formula & method & remark & effective work function (EWF) [eV] \\
\hline
CrSi3 on amorphous Al2O3 & r2SCAN meta-GGA & a learned potential made the glass; this method failed a lab check: effective work function on HfO₂ & 4.227 \\